{"compound": "YAlO3", "space_group": "Pnma", "method": "r2SCAN0", "volume of the conventional unit cell [Å³]": 200.0, "number of formula units Z": 4, "volume per atom [Å³]": 10.00}
{"compound": "2H-SnS₂", "method": "PET-OMat-S+D3(BJ) (machine-learned potential)", "unit cell volume (3 atoms) [Å³]": 67.82}
{"compound": "Ru₅Pt₃", "space_group": "Amm2, No. 38", "method": "HSEsol", "unit cell volume (16 atoms) [Å³]": 218.1}
{"compound": "TaTiMoS₆", "space_group": "P3m1, No. 156", "method": "rVV10", "unit cell volume [Å³]": 173.6, "number of atoms in the cell": 9}
{"compound": "Y₂S₃", "space_group": "R3̄c, No. 167", "method": "r²SCAN", "unit cell volume (hexagonal axes, Z = 6) [Å³]": 762.0}
{"compound": "US₂O₉", "space_group": "P1̄, No. 2", "method": "r2SCAN+rVV10", "volume of the unit cell [Å³]": 329.8, "number of atoms in the cell": 24}
{"compound": "MgIn₂Ga", "space_group": "Cmce, No. 64", "method": "r²SCAN", "unit-cell volume [Å³]": 730.2, "number of formula units Z": 8, "volume per atom [Å³]": 22.82}
{"compound": "Na2PdAs2", "space_group": "Cmcm", "method": "r²SCAN", "unit cell volume (Z = 4) [Å³]": 455.8}